K₃NbSe₄ in #62; r2SCAN+rVV10; bulk elastic modulus: 19 GPa
YNiIn₂ in #63, (001) surface plane, 14.5 Å film; DFT-LDA (remark: doubtful: it includes the strain energy of another functional's geometry); E_surf: 1.58 J/m^2
TiS3 in P21/m; r2SCAN+rVV10; E_exf: 22.7 meV Å⁻²
Na2ZnI4 in Pnma; G0W0 with spin-orbit coupling; computed energy gap: 5.19 eV